alpha-boron oxide, wavelength: 248, thickness: 2000, diameter: 50, bias: 3, gap: HSE06, bands: semilocal, hole mobility: 0.31 by a photodiode's simulation (drift-diffusion from r2SCAN and HSE06, with an input set by hand) (remark: with an input set by hand) => QE at 248 nm 0.00 %, bandwidth-efficiency product (BEP) 0.00 GHz